compound; space group; functional; result
CaPtAl2; R3m, #160; r2SCAN; "absorption of a small sphere in water (400 to 700 nm) 34 μm²/μm³; absorption of a small sphere in water (700 to 1350 nm) 8.2 μm²/μm³"
film of PbSb2O6 (10-11) on hexagonal CdS (10-10); -; r2SCAN+rVV10; "work of separation 0.651 J/m²; shortest distance across 1.64 Å; interface dipole 0.195 eV"